Simulation summary

When unstrained NbSe2 (2H, P63/mmc) is measured, the Sommerfeld coefficient is 18.51 mJ/(mol K²). According to PBEsol+DMFT, 1T-niobium(IV) selenide (NbSe2) (+1.2% axial strain in the [1-100] direction) has a Sommerfeld constant of 4.959 mJ/(mol K²).